Simulation summary

compound  space group  case  method  result
ZnCd3O4  No. 215  -  hybrid DFT (HSE06)  volume per atom 15.1 A^3/atom
Ti2P  P-62m  -  DFT (r2SCAN)  plasma frequency along the a axis 2.4 eV; c-axis plasma frequency 1.9 eV
Ca2SiF8  No. 12  at T = 300 K  DFT (r2SCAN)  third-order anharmonic force in classically sampled thermal configurations as a percent of the harmonic force 15; coherences' conductivity κ_C as a percentage of total lattice thermal conductivity 9
Al9Ir2  No. 14  -  DFT (r2SCAN)  modulus of rigidity (G) 81.4 GPa; Young's modulus (Y) 200 GPa; Poisson ratio (ν) 0.23; ρ 5.87 g/cm³; bulk modulus (K) 122 GPa; elastic anisotropy index Aᵁ 0.20